Simulation summary

PaIr3 in Pm-3m by r²SCAN → cell volume (4 atoms) 67.08 Å³
Y4InN5 in R-3m by PET-OMat-S (machine-learned potential) → cell volume (hexagonal axes, Z = 3) 431.2 Å³
Sn3GeO5 in P21 by r²SCAN → cell volume (18 atoms) 296.8 Å³, volume per atom 16.49 Å³
NbZn4 in Imma by r²SCAN → cell volume (Z = 4) 296.0 Å³